Computed values

Formula; Space group; Case; Theory; Remark; Result
tetragonal Al₂GaYbZn; I4mm; -; DFT-r2SCAN; -; mean imaginary part of the interband dielectric function from 800 to 2500 nm 41
orthorhombic MgNiO₄Pd; Imma; -; r2SCAN+U; -; "energy above hull (E_hull) 10 meV/atom; density ρ 5.52 g/cm^3"
GdDyH6; P-6m2; 1 + 1 superlattice; DFT-PBEsol; -; "DOS within ~0.4 eV of E_F 0.650 states/eV per atom; spin polarisation near the Fermi level -92.90 %; largest atomic spin magnetic moment 6.790 μ_B"
zircon-type LuO₄V; -; vanadium vacancy (Vac_V); r2SCAN with HSE06 band edges; further charges may be stable; "(2+/+) double donor level above the valence band 1.76 eV; (2+/+) double donor level below the conduction band 2.72 eV; (+/−) transition level above the valence band 2.99 eV; (+/−) transition level below the conduction band 1.49 eV"
orthorhombic Ir₃TiZr₂; Immm; -; DFT-r2SCAN; -; mean imaginary part of the interband dielectric function from 800 to 2500 nm 32
tetragonal Be₂P₄SiSn; I4̄; -; DFT-r2SCAN; -; "dE_g/dT due to thermal expansion at 300 K -0.03 meV/K; ΔE_g from zero-point lattice expansion 3 meV; lattice-expansion term of the band-gap renormalisation at 300 K -5 meV"
orthorhombic InPd₂Sn₂; Pmmn; -; DFT-r2SCAN; -; "mean atoms-in-molecules (AIM) basin volume for Pd 19.8 Å³; mean atoms-in-molecules (AIM) basin volume for In 19.0 Å³; mean atoms-in-molecules (AIM) basin volume for Sn 22.3 Å³"
orthorhombic MgO₂Zn; Pmc2₁; (110) surface plane, outermost layer MgO2Zn, subsurface MgO2Zn, from the bulk band edges; DFT-HSE06; -; surface electron affinity 2.96 eV
tetragonal CoFeZr₂; P4/mmm; -; DFT-PBEsol; -; "density ρ 8.010 g/cm^3; nearest-neighbor distance averaged over all atoms 2.713 angstrom; a 3.142 angstrom; unit-cell parameter c 6.244 angstrom; average distance from the Zr site to its 8 nearest neighbors 2.715 angstrom"
monoclinic BaO₈P₂Th; C2; -; DFT-r2SCAN; -; valence-band separation E_v1 − E_v2 0.07 eV
Sc4CBi2; I4/mmm; -; DFT-r2SCAN; -; "ε′(633 nm) 7.9; imaginary relative permittivity (2nk) at 633 nm 8.8"
monoclinic Cl₆HfHg₃S₂; P2₁/c; -; r2SCAN+rVV10; -; effective mass of electrons 0.81 m0